DFT results

r²SCAN+D3(BJ)+SOC gives C5H7I2N5 (space group Pnma) an E_form of -0.21 eV atom⁻¹.